DFT results

formula & symmetry & functional & volume of the unit cell [Å³] & number of atoms in the cell \\
\hline
Au2SnS3 & Cc & HISS+SOC & 612.0 & 24 \\
Lu2YON2 & Immm & DFT-PBE & 164.4 & 12 \\